formula, symmetry, method, remark, photodiode bandwidth [GHz], saturation current density [A/cm²]
MgCd2Se3, Imm2, "a photodiode's simulation (drift-diffusion, with HSE06's gap and carriers and r²SCAN+rVV10's spectrum)", "for evenly absorbed light, since the calculation absorbs none", 8.65, 2314.7